Calculated properties

Within GAM, CrBr2Cl [P1] is found to have a net spin moment of 0.8 μB/atom.

Within r²SCAN, Zr5Ga2Ge [I4/mcm] is found to have an electric field gradient Vzz at Ga of -4.52 ×10²¹ V/m², a Ga-site field-gradient asymmetry parameter of 0.79, a Ga NQCC (absolute value) of 18.7 MHz, a highest ν_NQR(Ga) of 10.3 MHz, an electric field gradient Vzz at Ge of 2.08 ×10²¹ V/m² and a Ge-site field-gradient asymmetry parameter of 0.00.